ZrPtS3Te (#156) by DFT-LDA => conventional cell volume (Z = 1) 127.2 Å³
ZnCd3S4 (#121) by MS1 => conventional cell volume 386.7 Å³, number of formula units Z 2
MoPtNi2 (#139) by r2SCAN meta-GGA => conventional cell volume 102.9 Å³, number of atoms in the cell 8
BaCuFeF6 (#19) by r²SCAN+U => conventional cell volume 534.6 Å³, number of atoms in the cell 36